r²SCAN+rVV10 with HSE06 band edges predicts that Ir (001) on fluorite-type ThO2 (110) has an electron barrier height of 3.41 eV.
r2SCAN predicts that Fe6AlSn (space group P4/mmm, No. 123) has a density of states at the Fermi level with spin-orbit coupling of 0.51 per eV per atom.
r2SCAN predicts that Ba2Ir4Al18H (space group Amm2, No. 38) (without spin polarization) has an E_f of -0.60 eV/atom.
PBEsol gives Sc3SbAs (space group P4/nmm, No. 129) a V/N of 21.3 A^3/atom.